Computed values

[GGA-PBEsol] In2Ga3P3Sb2 (R3m): formation energy = -0.14 eV/atom
[r²SCAN] Hf2Ti3Cu2 (R3m): formation energy = -0.03 eV/atom
[PET-OMAD-S (machine-learned potential)] Cu3Sc3SiSe8 (P-4, tetragonal): formation energy = -0.83 eV/atom
[r²SCAN] CaLa3Pd8 (R3m, rhombohedral): formation energy = -0.80 eV/atom